Computed values

DFT-PBEsol run on Y3Sc2Al2N7 [R-3m] finished: elastic constant C44 = 123.2 GPa, Poisson's ratio (Hill average) = 0.251, longitudinal speed of sound in a polycrystal = 8.252 km/s, transverse speed of sound in a polycrystal = 4.757 km/s, elastic Debye temperature = 693.1 K